Computed values

Formula  Symmetry  Case  Method  DOS within ~0.2 eV of E_F [states/eV per atom]
C14 ZrV2 (10-10)  -  4.5 Å thick film  HSE12s  0.878
HfZr2STe5  Cm, No. 8  2D sheet, 1 ML  HSE03  0.175